First-principles data

Within r²SCAN+rVV10, Sr2S (P4/nmm) is found to have a conventional cell volume of 217.8 Å³ and a number of formula units Z of 2.
Within DFT (PBE), Ta3NbTi2C6 (C2) is found to have a conventional cell volume of 261.3 Å³ and a number of formula units Z of 2.
Within DFT (r2SCAN), CoZn3Se4 (P-4m2) is found to have a conventional cell volume of 178.9 Å³ and a number of atoms in the cell of 8.
Within r²SCAN+rVV10, Bi2PdMn2 (Cm) is found to have a conventional cell volume of 1809 Å³, a number of atoms in the cell of 80 and a volume per atom of 22.61 Å³.
PbGe2SiO8 (Pmmm) was studied in DFT (r2SCAN), where its conventional cell volume (12 atoms) equals 122.0 Å³.
Os4EuB4 (P4_2/n) was studied in DFT (r2SCAN), where its conventional cell volume equals 229.0 Å³ and its number of atoms in the cell equals 18.
Within DFT-LDA, Ag2Sr (C2/m) is found to have a conventional cell volume of 281.3 Å³ and a number of atoms in the cell of 12.
Within DFT (PBE), MoW2NbSi8 (P2/m) is found to have a conventional cell volume (Z = 1) of 166.9 Å³.
PbHfSrBaO6 (Pmmm) was studied in DFT (PBEsol), where its conventional cell volume (Z = 1) equals 146.7 Å³.
antiperovskite InSc3N was studied in PET-MAD-S 1.6 (machine-learned potential), where its conventional cell volume (5 atoms) equals 88.31 Å³.
Within DFT (r2SCAN), TaIr (Pmma) is found to have a conventional cell volume of 191.1 Å³ and a number of atoms in the cell of 12.
Within TM, B19 PdTi is found to have a conventional cell volume (4 atoms) of 61.26 Å³.
Within DFT (r2SCAN), Mo2Nb2C3 (C2/c) is found to have a conventional cell volume of 337.1 Å³, a number of formula units Z of 4 and a volume per atom of 12.04 Å³.
Al3PdZr2 (P6_3/mmc) was studied in PET-OMat-S (machine-learned potential), where its conventional cell volume equals 209.8 Å³ and its number of atoms in the cell equals 12.
Ti8CN3 (P2/m) was studied in PET-OMat-S (machine-learned potential), where its conventional cell volume (Z = 1) equals 151.5 Å³ and its volume per atom equals 12.63 Å³.
Within MACE-MPA-0 (machine-learned potential), Cu4Rh5 (I4/mmm) is found to have a conventional cell volume of 240.0 Å³, a number of formula units Z of 2 and a volume per atom of 13.33 Å³.
TiC6 (P6/mmm) was studied in DFT (r2SCAN), where its conventional cell volume (7 atoms) equals 60.27 Å³ and its volume per atom equals 8.610 Å³.
Within OFR2, Zn4Sc3Si2 (P-62m) is found to have a conventional cell volume of 145.4 Å³ and a number of atoms in the cell of 9.
L21 SnMnNi2 was studied in optB86b-vdW, where its conventional cell volume equals 216.8 Å³, its number of atoms in the cell equals 16 and its volume per atom equals 13.55 Å³.
Cu4CoNb (F-43m) was studied in r²SCAN+rVV10 (remark: doubtful: a missing or small moment may come from starting with too little spin, or none), where its conventional cell volume (24 atoms) equals 291.3 Å³.
Bi3Sn2In3Au7 (P3m1) was studied in PET-MAD-S 1.6 (machine-learned potential), where its conventional cell volume equals 367.7 Å³, its number of atoms in the cell equals 15 and its volume per atom equals 24.51 Å³.
L10 CoNi (P4/mmm) was studied in DFT (r2SCAN), where its conventional cell volume equals 21.25 Å³ and its number of atoms in the cell equals 2.
C14 Al2Hf (P6_3/mmc) was studied in PET-MAD (a learned potential that was trained on r²SCAN), at its own relaxed structure and not DFT's, where its conventional cell volume equals 203.5 Å³ and its number of atoms in the cell equals 12.
Ga9Ru5Y2 (I4/mmm) was studied in DFT (r2SCAN), where its conventional cell volume (32 atoms) equals 503.7 Å³.